Simulation summary

intermetallic Ni₁₂GaSn₃ (space group P4/mmm) / DFT (r2SCAN) / 3d-projected electron count per Ni site in the occupied bands 8.9 / mean energy of the filled nickel 3d states measured from the Fermi level -1.80 eV / 4s-projected electron count per Ga site in the occupied bands 1.3 / mean energy of the filled gallium 4s states measured from the Fermi level -7.32 eV / 4p-projected electron count per Ga site in the occupied bands 2.5 / mean energy of the filled gallium 4p states measured from the Fermi level -4.28 eV
C₁₄H₈N₄S₂ (space group P2₁/c) / r²SCAN+rVV10 / 3p-projected electron count per S site in the occupied bands 3.8 / S 3p-band center vs. VBM (occupied states) -4.10 eV
Tl₂TiCl₆ (thallium titanium chloride) (space group Fm3̄m) / r²SCAN+rVV10 / 6s-projected electron count per Tl site in the occupied bands 2.0 / Tl 6s-band center vs. VBM (occupied states) -2.63 eV / 6p-projected electron count per Tl site in the occupied bands 0.7 / 3d-projected electron count per Ti site in the occupied bands 2.4 / 3p-projected electron count per Cl site in the occupied bands 5.4 / Cl 3p-band center vs. VBM (occupied states) -1.70 eV
Ca₂WO₅ (calcium tungsten oxide) (space group P2₁/c) / DFT (r2SCAN) / 5d-projected electron count per W site in the occupied bands 3.1 / W 5d-band center vs. VBM (occupied states) -4.11 eV / 2p-projected electron count per O site in the occupied bands 5.1 / O 2p-band center vs. VBM (occupied states) -2.06 eV
Ag₆CrSiO₈ (space group I4₁/amd) / DFT (r2SCAN) / 2p-projected electron count per O site in the occupied bands 4.9 / mean energy of the filled oxygen 2p states measured from the Fermi level -4.25 eV
CoRh2Pt9 (space group P4/mmm) / DFT (r2SCAN) / 3d-projected electron count per Co site in the occupied bands 7.5 / mean energy of the filled cobalt 3d states measured from the Fermi level -2.83 eV / 4d-projected electron count per Rh site in the occupied bands 8.2 / mean energy of the filled rhodium 4d states measured from the Fermi level -2.62 eV / 5d-projected electron count per Pt site in the occupied bands 8.9 / mean energy of the filled platinum 5d states measured from the Fermi level -3.64 eV
Cs₆Fe₂O₅ (cesium iron oxide) (space group C2/m) / r²SCAN+U+rVV10 / 5p-projected electron count per Cs site in the occupied bands 5.9 / Cs 5p-band center vs. VBM (occupied states) -8.83 eV / 3d-projected electron count per Fe site in the occupied bands 6.1 / Fe 3d-band center vs. VBM (occupied states) -3.13 eV / 2p-projected electron count per O site in the occupied bands 5.3 / O 2p-band center vs. VBM (occupied states) -1.89 eV
Cs₂TlCd₂F₇ (cesium thallium cadmium fluoride) (space group I4/mmm) / DFT (r2SCAN) / 5p-projected electron count per Cs site in the occupied bands 5.9 / Cs 5p-band center vs. VBM (occupied states) -5.59 eV / 6s-projected electron count per Tl site in the occupied bands 1.9 / Tl 6s-band center vs. VBM (occupied states) -1.86 eV / 6p-projected electron count per Tl site in the occupied bands 0.4 / Tl 6p-band center vs. VBM (occupied states) -2.25 eV
C₁₁H₁₅ClN₂O₃S (space group P1̄) / r²SCAN+rVV10 / 2p-projected electron count per C site in the occupied bands 2.8 / C 2p-band center vs. VBM (occupied states) -4.62 eV / 1s-projected electron count per H site in the occupied bands 0.7 / H 1s-band center vs. VBM (occupied states) -5.47 eV / 2p-projected electron count per O site in the occupied bands 4.8 / O 2p-band center vs. VBM (occupied states) -3.39 eV
C₁₁H₁₆O₂ (space group P2₁) / r²SCAN+rVV10 / 2p-projected electron count per C site in the occupied bands 2.9 / C 2p-band center vs. VBM (occupied states) -4.02 eV / 1s-projected electron count per H site in the occupied bands 0.7 / H 1s-band center vs. VBM (occupied states) -4.76 eV / 2p-projected electron count per O site in the occupied bands 4.8 / O 2p-band center vs. VBM (occupied states) -3.38 eV
U(BH₄)₄ (space group Cmcm) / r²SCAN+rVV10 / 6d-projected electron count per U site in the occupied bands 2.2 / U 6d-band center vs. VBM (occupied states) -5.15 eV / 5f-projected electron count per U site in the occupied bands 2.9 / U 5f-band center vs. VBM (occupied states) -0.85 eV / 2p-projected electron count per B site in the occupied bands 2.5 / B 2p-band center vs. VBM (occupied states) -3.35 eV
CsLiPbF₆ (cesium lithium lead fluoride) (space group P312) / DFT (r2SCAN) / 5p-projected electron count per Cs site in the occupied bands 6.0 / Cs 5p-band center vs. VBM (occupied states) -3.64 eV / 6s-projected electron count per Pb site in the occupied bands 0.8 / Pb 6s-band center vs. VBM (occupied states) -5.52 eV / 6p-projected electron count per Pb site in the occupied bands 0.7 / Pb 6p-band center vs. VBM (occupied states) -2.27 eV
intermetallic AgGa₅Al₄ (space group C2/m) / DFT (r2SCAN) / 4d-projected electron count per Ag site in the occupied bands 9.7 / mean energy of the filled silver 4d states measured from the Fermi level -5.97 eV / 4s-projected electron count per Ga site in the occupied bands 1.2 / mean energy of the filled gallium 4s states measured from the Fermi level -5.80 eV / 4p-projected electron count per Ga site in the occupied bands 2.0 / mean energy of the filled gallium 4p states measured from the Fermi level -3.93 eV
Cs2LiGa3F12 (space group R-3m) / DFT (r2SCAN) / 5p-projected electron count per Cs site in the occupied bands 5.9 / Cs 5p-band center vs. VBM (occupied states) -4.32 eV / 4s-projected electron count per Ga site in the occupied bands 0.4 / Ga 4s-band center vs. VBM (occupied states) -5.15 eV / 4p-projected electron count per Ga site in the occupied bands 0.6 / Ga 4p-band center vs. VBM (occupied states) -3.21 eV
Lu₄Rh₇Ge₆ (lutetium rhodium germanide) (space group Im3̄m) / DFT (r2SCAN) / 5d-projected electron count per Lu site in the occupied bands 2.1 / mean energy of the filled lutetium 5d states measured from the Fermi level -3.32 eV / 4f-projected electron count per Lu site in the occupied bands 14 / mean energy of the filled lutetium 4f states measured from the Fermi level -4.70 eV / 4d-projected electron count per Rh site in the occupied bands 8.3 / mean energy of the filled rhodium 4d states measured from the Fermi level -2.74 eV
intermetallic HfTi₅In₆ (space group Immm) / DFT (r2SCAN) / 5d-projected electron count per Hf site in the occupied bands 3.2 / mean energy of the filled hafnium 5d states measured from the Fermi level -1.97 eV / 3d-projected electron count per Ti site in the occupied bands 2.9 / mean energy of the filled titanium 3d states measured from the Fermi level -1.47 eV / 5s-projected electron count per In site in the occupied bands 1.1 / mean energy of the filled indium 5s states measured from the Fermi level -6.42 eV
CaTe₂O₅ (space group P2₁/c) / DFT (r2SCAN) / 5s-projected electron count per Te site in the occupied bands 1.3 / Te 5s-band center vs. VBM (occupied states) -7.90 eV / 5p-projected electron count per Te site in the occupied bands 1.9 / Te 5p-band center vs. VBM (occupied states) -3.85 eV / 2p-projected electron count per O site in the occupied bands 5.1 / O 2p-band center vs. VBM (occupied states) -2.20 eV
La₃AlTiS₇ (lanthanum aluminum titanium sulfide) (space group P6₃) / DFT (r2SCAN) / 5d-projected electron count per La site in the occupied bands 1.7 / 4f-projected electron count per La site in the occupied bands 0.2 / La 4f-band center vs. VBM (occupied states) -2.97 eV / 3p-projected electron count per Al site in the occupied bands 1.5 / 3d-projected electron count per Ti site in the occupied bands 2.8 / Ti 3d-band center vs. VBM (occupied states) -2.04 eV
Sr2Ag3In4Ga (space group P-4m2) / DFT (r2SCAN) / 4s-projected electron count per Ga site in the occupied bands 1.2 / mean energy of the filled gallium 4s states measured from the Fermi level -6.28 eV / 4p-projected electron count per Ga site in the occupied bands 2.4 / mean energy of the filled gallium 4p states measured from the Fermi level -2.91 eV
C7H13Cl2Mo2NO6 (space group P-1) / r²SCAN+rVV10 / 2p-projected electron count per C site in the occupied bands 2.7 / C 2p-band center vs. VBM (occupied states) -5.40 eV / 2p-projected electron count per O site in the occupied bands 4.6 / O 2p-band center vs. VBM (occupied states) -4.08 eV / 3p-projected electron count per Cl site in the occupied bands 5.5 / Cl 3p-band center vs. VBM (occupied states) -2.28 eV
Sc₅Ni₄Ge₄Si₂ (space group Immm) / DFT (r2SCAN) / 3d-projected electron count per Sc site in the occupied bands 1.9 / mean energy of the filled scandium 3d states measured from the Fermi level -2.17 eV / 3d-projected electron count per Ni site in the occupied bands 8.9 / mean energy of the filled nickel 3d states measured from the Fermi level -2.17 eV / 4s-projected electron count per Ge site in the occupied bands 1.4 / mean energy of the filled germanium 4s states measured from the Fermi level -9.26 eV
intermetallic TaCoPd₂ (space group Amm2) / DFT (r2SCAN) / 5d-projected electron count per Ta site in the occupied bands 3.9 / mean energy of the filled tantalum 5d states measured from the Fermi level -3.32 eV / 3d-projected electron count per Co site in the occupied bands 7.8 / mean energy of the filled cobalt 3d states measured from the Fermi level -2.25 eV / 4d-projected electron count per Pd site in the occupied bands 9.2 / mean energy of the filled palladium 4d states measured from the Fermi level -4.23 eV
Bi₃O₃(AsO₄) (space group R3m) / DFT (r2SCAN) / 6s-projected electron count per Bi site in the occupied bands 1.7 / Bi 6s-band center vs. VBM (occupied states) -8.16 eV / 6p-projected electron count per Bi site in the occupied bands 1.3 / Bi 6p-band center vs. VBM (occupied states) -3.66 eV / 4s-projected electron count per As site in the occupied bands 0.5 / As 4s-band center vs. VBM (occupied states) -8.95 eV
NaTiSn(PO₄)₃ (space group R3c) / DFT (r2SCAN) / 3p-projected electron count per P site in the occupied bands 1.0 / P 3p-band center vs. VBM (occupied states) -5.26 eV / 2p-projected electron count per O site in the occupied bands 5.0 / O 2p-band center vs. VBM (occupied states) -2.95 eV